{"formula": "MnInGaAlO6", "sg": "P3m1", "xc": "r2SCAN meta-GGA", "total magnetic moment per formula unit [μB]": 0.00}
{"formula": "Co5Ir", "sg": "P4/mmm", "xc": "DFT-LDA", "remark": "another spin order may be lower", "net magnetic moment [μB per formula unit]": 7.00}
{"formula": "L10 NiPt", "sg": "P4/mmm", "xc": "LAK", "total spin moment [μB/formula unit]": 1.39}
{"formula": "β-Cu3Ti", "xc": "r2SCAN meta-GGA", "net magnetic moment [μB/formula unit]": 0.00}
{"formula": "silver mercury iodide", "sg": "P2/m", "xc": "HSE06+D3", "total magnetic moment [μB per formula unit]": 0.00}
{"formula": "BiNi2O8Sb", "sg": "Imm2", "xc": "DFT (PBEsol)", "remark": "another spin order may be lower", "magnetic moment [μB/formula unit]": 1.80}
{"formula": "LuHf2ZrC2N2", "sg": "Pmma", "xc": "r2SCAN meta-GGA", "magnetic moment [μB/formula unit]": 0.00}
{"formula": "IrPS", "sg": "Pca21", "xc": "r2SCAN meta-GGA", "magnetic moment [μB per formula unit]": 0.00}